We ran MACE-MPA-0 (machine-learned potential) on Ni₂CoWSi₅ (P3m1, #156) and found that its conventional cell volume is 122.3 Å³ and its number of atoms in the cell is 9.

When Hf3Mn2Si4 (C2/m) is calculated with r²SCAN, the conventional cell volume is 282.1 Å³ and the number of atoms in the cell is 18.

When Ga3Al3As5Sb (P3m1) is calculated with SevenNet-l3i5 (machine-learned potential), the conventional cell volume is 298.0 Å³, the number of atoms in the cell is 12 and the volume per atom is 24.83 Å³.

When Y₄NS₃ (I4/mmm, #139) is calculated with r²SCAN, the conventional cell volume (Z = 2) is 314.9 Å³ and the volume per atom is 19.68 Å³.

When GeNb2O6 (Cc) is calculated with r²SCAN, the conventional cell volume (36 atoms) is 458.3 Å³.

We ran r²SCAN on Ga₈CuZr₂ (P4/mmm, #123) and found that its conventional cell volume is 184.9 Å³ and its number of formula units Z is 1.

When MgAl2C2 (P-3m1) is calculated with r²SCAN, the conventional cell volume (10 atoms) is 110.4 Å³ and the volume per atom is 11.04 Å³.

We ran SevenNet-0 (machine-learned potential) on B2 CuTi (Pm-3m, #221) and found that its conventional cell volume is 29.21 Å³ and its number of formula units Z is 1.

When rock-salt LaAs (Fm-3m) is calculated with PBE, the conventional cell volume is 237.5 Å³ and the number of atoms in the cell is 8.

We ran r²SCAN on PbLaKF₆ (P3, #143) and found that its conventional cell volume is 139.8 Å³ and its number of atoms in the cell is 9.

When VAl₂O₅ (Cmcm, #63) is calculated with HSE06, the conventional cell volume is 319.4 Å³, the number of formula units Z is 4 and the volume per atom is 9.980 Å³.

When YNi3Si2 (P6/mmm) is calculated with r²SCAN, the conventional cell volume is 82.32 Å³ and the number of atoms in the cell is 6.

When CeCs₂Cl₆ (Fm-3m, #225) is calculated with r²SCAN, the conventional cell volume is 1227 Å³ and the number of atoms in the cell is 36.

We ran revTPSS on TiS (P-6m2) and found that its conventional cell volume (Z = 1) is 29.34 Å³.

When rhombohedral BaCeO3 (R-3c) is calculated with r²SCAN, the conventional cell volume (hexagonal axes) is 515.1 Å³ and the number of atoms in the cell is 30.

When Bi₅Ni₅Th₆Sb₃ (P1, #1) is calculated with r²SCAN, the conventional cell volume (Z = 1) is 458.7 Å³.

We ran PBE on Al₅Cu (R-3c, #167) and found that its conventional cell volume (hexagonal axes) is 567.8 Å³ and its number of formula units Z is 6.

When In₄TlI₅ (R-3m, #166) is calculated with r2SCAN+rVV10, the conventional cell volume (hexagonal axes, Z = 3) is 1229 Å³.

We ran PET-OMat-S (machine-learned potential) on HfTaN2 (Pmmn) and found that its conventional cell volume (Z = 2) is 89.30 Å³.

When AlLa (Cmcm, #63) is calculated with vdW-DF3-opt2, the conventional cell volume (Z = 8) is 414.4 Å³.

When Ta₂Sc₆C₇ (Fm-3m, #225) is calculated with LDA, the conventional cell volume (Z = 4) is 732.6 Å³ and the volume per atom is 12.21 Å³.

When Hg₃CdSb₄As₄ (R3m, #160) is calculated with PBEsol, the conventional cell volume (hexagonal axes) is 900.1 Å³ and the number of formula units Z is 3.

When Ni₂K₆O₇ (P-1, #2) is calculated with r²SCAN, the conventional cell volume (15 atoms) is 261.9 Å³.

When CdBe5S4Te2 (P3m1) is calculated with r2SCANh, the conventional cell volume is 225.1 Å³ and the number of atoms in the cell is 12.